With DFT (LDA), we obtain for a (110)-oriented Ti4NO surface (I4_1md) (12.3 Å film) (remark: doubtful: the cells may differ in a second way, such as a distortion that only some of them made, so their differences needn't come from the stated change) a workfunction of 2.87 eV.
With DFT-r2SCAN, we obtain for Rb2Al2O(PO4)2 (P-1) an elastic modulus c11 of 75.4 GPa, an elastic modulus c12 of 5.5 GPa, an elastic modulus c13 of 16.7 GPa, an elastic modulus c22 of 102 GPa, an elastic modulus c23 of 13.7 GPa and an elastic modulus c33 of 36.9 GPa.
With DFT-HSE06, we obtain for KCuPuTeS2 (P2_1/m) a calculated band-gap energy of 0.00 eV.
With DFT-r2SCAN, we obtain for calcium vanadate fluorapatite (Ca5V3O12F) a V 3d PDOS per atom integrated over occupied states of 3.0, a centroid of the occupied V 3d PDOS (E_VBM = 0) of -2.77 eV, an O 2p PDOS per atom integrated over occupied states of 5.0, a centroid of the occupied O 2p PDOS (E_VBM = 0) of -1.66 eV, a F 2p PDOS per atom integrated over occupied states of 5.8 and a centroid of the occupied F 2p PDOS (E_VBM = 0) of -2.45 eV.
With DFT-PBEsol, we obtain for Cr3GaN (chromium gallium nitride) (Cmcm) (on the lattice of Ti3GaN) (remark: doubtful) a nearest-neighbor distance averaged over all atoms of 2.148 Å and a ⟨d⟩ from the Cr site to its 2 NNs of 2.020 Å.
With DFT-r2SCAN, we obtain for the La-Sc-Mg compound LaSc2Mg (P4mm) an elastic modulus c11 of 74.0 GPa, an elastic modulus c12 of 14.1 GPa, an elastic modulus c13 of 38.6 GPa, an elastic modulus c33 of 57.1 GPa, an elastic modulus c44 of 38.2 GPa and an elastic modulus c66 of 27.8 GPa.
With DFT-r2SCAN, we obtain for CsGa3S5 (cesium gallium sulfide) (P2_1/c) a r2SCAN electronic dielectric constant of 4.34.
With DFT-r2SCAN, we obtain for B3 BeSe (at 20 GPa) an ε(0) of 6.8.
Calculations on a neutral Zr vacancy in ZrRuAs (P-62m) (Zr-rich) with DFT-r2SCAN yield a formation enthalpy of 2.20 eV.
Calculations on LiNpSe2 (R-3m) with DFT-r2SCAN yield a magnetic moment per atom of 1.00 μ_B/atom.
Calculations on Ca3La2Sb3O14 (C2/m) with DFT-r2SCAN yield a volume per atom of 13.7 Å³ per atom.
With r²SCAN+rVV10, we obtain for Ba3La2Ge2S4 (R-3m) an intermediate principal plasma energy normalized to the largest of 1, a flat-surface solar absorptance of 64 %, a daylight transmittance at a film thickness of 200 nm of 1 %, a plasmonic FOM (−Re ε/Im ε) at 555 nm of 0.00, a spectral reflectance at 555 nm of 22 % and a polarization contrast in reflectance at 555 nm of 5 points.
Calculations on Sc3AsP (Pmmn) with DFT-r2SCAN yield a Sc 3d PDOS per atom integrated over occupied states of 1.9, an occupied Sc 3d band center relative to the Fermi level of -2.16 eV, an As 4s PDOS per atom integrated over occupied states of 1.6, an occupied As 4s band center relative to the Fermi level of -11.42 eV, an As 4p PDOS per atom integrated over occupied states of 4.1 and an occupied As 4p band center relative to the Fermi level of -3.40 eV.
With vdW-DF-cx, we obtain for tetradymite-type Sb2Te2Se (R-3m) a cell parameter a of 4.200 Å and a lattice constant c of 29.526 Å. In the lab, it shows a = 4.188, c = 29.937 Å (tetradymite type).
With r²SCAN+U shifted to the HSE06 gap, we obtain for Cu2InCrO4 (copper indium chromium oxide) (P-3m1) a calculated optical absorption onset relative to E_g of 1.55 eV, a photon energy hν at the 10 per micron onset of direct absorption of 3.76 eV, an absorption coefficient at 589 nm from direct transitions of 0.00 per μm and an ideal PCE at 0.5 μm absorber thickness (direct transitions only) of 0.5 %.
With r²SCAN+rVV10, we obtain for Cs2K2ZnSb2 (cesium potassium zinc antimonide) (R-3m) an electron density-of-states effective mass of 0.28 m_e, an effective density of states at the conduction band edge at 300 K of 3.7e+18 cm⁻³, an energy separation to the next conduction band of 1.18 eV, an effective hole mass of 1.7 m_e, a hole DOS effective mass of 4.1 m_e and a VB effective density of states at 300 K of 2.1e+20 cm⁻³.